DFT results

C8H24FeGe4N2S10 (#82); r2SCAN+rVV10; energy of formation -0.26 eV/atom
Na6CoSe4 (P63mc), (11-20) surface, ending in Na (out of NaSe) over Se (out of NaSe) and Na, from the bulk band edges; HSE06 hybrid DFT; surface ionization energy 4.22 eV